BEEF-vdW predicts that Nb3W2Al in P4/mmm has a cell volume (6 atoms) of 102.2 Å³. MS2 gives Al2Ga3BAs6 in P3m1 a cell volume of 257.2 Å³, a number of formula units Z of 1 and a volume per atom of 21.43 Å³. r²SCAN predicts that RuFeMnAs in F-43m has a cell volume (16 atoms) of 205.8 Å³ and a volume per atom of 12.86 Å³. MACE-MPA-0 (machine-learned potential) predicts that A-type Lu2O3 in P-3m1 has a cell volume (5 atoms) of 63.49 Å³. GGA-PBEsol predicts that NaAsF4 in Pmn21 has a cell volume of 145.7 Å³ and a number of atoms in the cell of 12. r²SCAN predicts that Co2ZrBSi in I4mm has a cell volume (Z = 2) of 117.0 Å³. r²SCAN gives Ga5P3Sb2 in R3m a cell volume (hexagonal axes) of 706.0 Å³, a number of formula units Z of 3 and a volume per atom of 23.53 Å³. r²SCAN+rVV10 predicts that Mg3BSb3 in P63/m has a cell volume of 469.1 Å³ and a number of atoms in the cell of 14. r²SCAN+rVV10 predicts that InLiRb2Br6 in Fm-3m has a cell volume (40 atoms) of 1224 Å³. LDA gives TiAl5 in Amm2 a cell volume of 187.7 Å³ and a number of formula units Z of 2. r²SCAN+U predicts that Mn3NiKO8 in R-3m has a cell volume (hexagonal axes) of 553.8 Å³ and a number of formula units Z of 3. MACE-MPA-0 (machine-learned potential) predicts that HfSc2SrO6 in R32 has a cell volume (hexagonal axes) of 386.7 Å³ and a number of atoms in the cell of 30.